Computed values

V2O5 (Cmmm); AM05; volume of the unit cell (14 atoms) 158.9 Å³
Zr2N (Pnnm); SevenNet-0 (machine-learned potential); volume of the unit cell (6 atoms) 96.98 Å³
BaAg2GeSSe3 (P1); DFT (PBEsol); volume of the unit cell 201.9 Å³; number of atoms in the cell 8
CaYRh4Ge4 (P4/mmm); r2SCAN meta-GGA; volume of the unit cell (10 atoms) 176.3 Å³
Sn5SSe3Te (I4mm); PET-OMAD-S (machine-learned potential); volume of the unit cell 538.9 Å³; number of formula units Z 2; volume per atom 26.94 Å³
Cs2NaEuF6 (Fm-3m); r2SCAN meta-GGA; volume of the unit cell (40 atoms) 754.0 Å³; volume per atom 18.85 Å³
Hf2FePd9 (P-3m1); r2SCAN meta-GGA (remark: not the ground state); volume of the unit cell (12 atoms) 184.3 Å³; volume per atom 15.36 Å³
MnFe3Co2 (Cmmm); MEAM (force field); volume of the unit cell (12 atoms) 139.6 Å³
CdSe (R3m); HSE06 hybrid DFT; volume of the unit cell (hexagonal axes, 36 atoms) 1044 Å³; volume per atom 29.00 Å³
zinc-blende CdTe (F-43m); PBE+D3(BJ); volume of the unit cell 279.0 Å³; number of formula units Z 4
AuCu3-type UPb3; SevenNet-0 (machine-learned potential); volume of the unit cell 113.4 Å³; number of atoms in the cell 4; volume per atom 28.35 Å³
CdAl (Fd-3m); MACE-MPA-0 (machine-learned potential); volume of the unit cell 329.3 Å³; number of formula units Z 8
Fe4Ga3Si (Im-3m); r2SCAN meta-GGA; volume of the unit cell (16 atoms) 194.1 Å³
Mg3PtZn3Ge2 (P-62m); r2SCAN meta-GGA; volume of the unit cell (9 atoms) 154.6 Å³; volume per atom 17.17 Å³
ZnSc2S4 (Fd-3m); DFT (PBEsol); volume of the unit cell (56 atoms) 1125 Å³
PbAlO(BO3) (Pnma); revPBE+D3; volume of the unit cell (Z = 4) 324.0 Å³; volume per atom 11.57 Å³